Simulation summary

With r²SCAN, we obtain for Y2MgZrO6 [P21/c] (T/K = 300) a frequency below which heat is carried in 100 nm grains (50%) of 80 cm-1 and a frequency below which heat is carried in 100 nm grains (90%) of 294 cm-1. Calculations on Ti3SnO7 [P-1] with r²SCAN yield a density of 4.68 g/cm³, an energy above competing phases of 33 meV/atom and a cohesive energy of 6.32 eV/atom. Calculations on Mn4Nb2O9 [P-3c1] with HSEsol yield a spin moment of Mn of 4.17 μB. As measured, Mn4Nb2O9 (P-3c1) has an ordered moment of 5 μB (trigonal, for Mn, 4.2 K). With HSE06, we obtain for the (110) face of CaYCu2Ga4 [Amm2] (thickness t = 3.6 Å) a density of states within about 0.2 eV of the Fermi level of 0.439 states/eV per atom. Calculations on Ba3Mg2PuO9 [P-3m1] with HSE06 yield a calculated gap of one spin of 2.56 eV. Calculations on P on the In site in ordered In0.875Ga0.125P [F-43m] (Wyckoff position 4a (0, 0, 0)) with r²SCAN+rVV10 with HSE06 band edges (remark: further charges may be stable) yield a unpaired electrons (charge +2) of 0.00, a unpaired electrons (charge +1) of 1 and a unpaired electrons (charge 0) of 0.00. With r²SCAN, we obtain for ordered Rb1.5K0.5SeO3 [P-3m1] a distance to the next valence band of 0.02 eV. Calculations on interstitial H in Na2BeSiO4 [P21/c] with r²SCAN with HSE06 band edges yield a transition level above valence band (+1/-1) of 4.64 eV and a transition level below conduction band (+1/-1) of 1.88 eV. Calculations on VNiSi2 [Cmmm] with r²SCAN yield a largest atomic moment of 0.93 μB, a magnetisation of 0.00 T, a size of the spin polarisation at Fermi level of 0.00 % and a lead of parallel spins over the best other order of -6 meV per magnetic atom. With LAK, we obtain for D03 Fe3Al (biaxial ε∥ = +1.2%, (111) plane) a net magnetic moment of 2.03 μB per atom. When unstrained Fe3Al (Fm-3m) is measured, the saturation moment per atom is 1.3 μB. Calculations on FeIr2Pt [I-4m2] with r²SCAN yield an elastic constant (C11) of 416 GPa, an elastic constant (C12) of 249 GPa, an elastic constant (C13) of 204 GPa, an elastic constant (C33) of 455 GPa, an elastic constant (C44) of 174 GPa and an elastic constant (C66) of 180 GPa. Calculations on Tl3VO4 [Imm2] ([100] axis strained uniaxially by -1.5%) with PBEsol yield a lowest optical phonon at the zone centre (negative if imaginary) of 22.87 cm⁻¹, a mean electronic relative permittivity of 5.838 and a long-wavelength refractive index (mean over directions) of 2.416.